DFT results

r²SCAN run on BiPt3O8 (space group P63mc), at 300 K finished: median speed of the phonons responsible for heat conduction along the hardest heat-flow direction = 1.1 km/s, κ-weighted median phonon lifetime for transport along the least conductive direction = 61 ps
r2SCAN+rVV10 run on rubidium thorium chloride (Rb2ThCl6) (space group P21/c) finished: DOS-weighted average of E − E_VBM over occupied Cl 3p states = -0.79 eV
r²SCAN run on Ti3V2Ga3 (space group Immm) finished: largest local spin moment inside an integration sphere = 1.19 μB
PET-OMAD-S (machine-learned potential) run on palladium lead antimonide (Pd6PbSb) (space group P4/mmm) finished: lowest q = 0 optical phonon frequency ν_opt (minus sign if imaginary) = 56.92 cm⁻¹